compound	symmetry	case	method	C44 [GPa]	polycrystalline Poisson's ratio ν (Hill average)	polycrystalline longitudinal elastic wave velocity v$_{l}$ [km s⁻¹]	transverse wave speed c$_{T}$ in a polycrystalline solid [km s⁻¹]	Debye temperature derived from elastic moduli [K]
LiNSr$_{2}$Te	P4/mmm	-	DFT-PBEsol	38.38	0.200	4.639	2.842	328.3
BeHg$_{5}$Te$_{6}$	P3m1	-	DFT-PBEsol	13.19	0.350	2.876	1.382	145.1
BiIn$_{4}$Ni	P4/mmm	-	PET-OMat-S (machine-learned potential)	9.94	0.352	3.000	1.434	161.7
Co$_{9}$FePd$_{2}$	P3m1	constrained to the FeCo$_{9}$Ni$_{2}$ lattice	PET-OMat-S (machine-learned potential)	92.73	0.232	5.833	3.446	513.3
Au$_{2}$Lu$_{3}$Pt	P4/mmm	-	MACE-MPA-0 (machine-learned potential)	41.34	0.314	3.268	1.704	204.7